DFT results

We ran DFT-r2SCAN on Mg2ZnAl (Amm2, no. 38) and found that its bulk modulus is 56 GPa.

We ran r²SCAN+rVV10 on In5Te6 (C2/m, no. 12) and found that its bulk modulus is 44 GPa.

We ran SevenNet-l3i5 (machine-learned potential) on In4PAs2Sb (I-42m, no. 121) and found that its bulk modulus is 45 GPa.

We ran DFT-r2SCAN on molybdenum triboride (MoB3) (R-3m, no. 166) and found that its bulk modulus is 280 GPa.